Within DFT-PBEsol, Cu₈Sn₂S₉ (P1) is found to have a net moment per formula unit of 0.00 μB.
CsVO2S (Pbcm) was studied in DFT-PBE, where its net moment per formula unit equals 0.00 μB.
Within DFT-r2SCAN, MnFe2Co (Immm) (remark: another spin order may be lower) is found to have a net moment per formula unit of 9.61 μB.
Within DFT (LDA), Pt2Te3 (P63/mmc) is found to have a net moment per formula unit of 0.00 μB.
Within r²SCAN+rVV10, Li₃PS₄ (P6₃mc) is found to have a net moment per formula unit of 0.00 μB.
Within DFT-r2SCAN, NiAsP (Pmn21) is found to have a net moment per formula unit of 0.00 μB.
Within r²SCAN+U, Ru₂VO₆ (P2₁/c) (remark: the magnetic order is undecided) is found to have a net moment per formula unit of 0.5 μB.
Within DFT-r2SCAN, Ti3Ag2 (I4/mmm) is found to have a net moment per formula unit of 0.00 μB.
Within r²SCAN+rVV10, NbAs (I4₁md) is found to have a net moment per formula unit of 0.00 μB.
Within DFT-r2SCAN, RbSbTeO₆ (Imma) is found to have a net moment per formula unit of 0.00 μB.
Within HSE12s, UIrSi3 (I4mm) (remark: other calculations of this phase find no net moment) is found to have a net moment per formula unit of 2.76 μB.
MnSb2 (I4/mcm) was studied in DFT-PBE, where its net moment per formula unit equals 0.00 μB.
Within DFT-r2SCAN, BaCoO2 (P3121) is found to have a net moment per formula unit of 0.00 μB.
Within DFT-r2SCAN, LiCo(SO₄)F (P1̄) (remark: the magnetic order is undecided) is found to have a net moment per formula unit of 3.00 μB.
KAu₃Po₂ (P3̄m1) was studied in r²SCAN+rVV10, where its net moment per formula unit equals 0.00 μB.
C₄H₁₀Br₂CuN₁₀ (P1̄) was studied in DFT (LDA), where its net moment per formula unit equals 1.00 μB.
Sc₆FeCo₅ (Immm) was studied in DFT-r2SCAN, where its net moment per formula unit equals 0.00 μB.
LiNbN2 (Pnma) was studied in DFT-r2SCAN, where its net moment per formula unit equals 0.00 μB.
CsMnI₃ (P6₃/mmc) was studied in TPSS, where its net moment per formula unit equals 0.00 μB.
Within r²SCAN+rVV10, PbLu₃Bi₈Sc₄Te₂₄ (R3m) is found to have a net moment per formula unit of 0.00 μB.
Within DFT-HSE06, CsDyCdSe3 (Cmcm) (remark: 4f moments left out) is found to have a net moment per formula unit of 0.00 μB.
Within DFT-r2SCAN, Sc₃Co₄P₄ (Immm) is found to have a net moment per formula unit of 0.00 μB.
Within DFT-r2SCAN, Mn₂Nb₈O₇ (I4/mmm) is found to have a net moment per formula unit of 0.00 μB.
Mg2RhCoSb2 (Ibam) was studied in DFT-HSE06, where its net moment per formula unit equals 1.53 μB.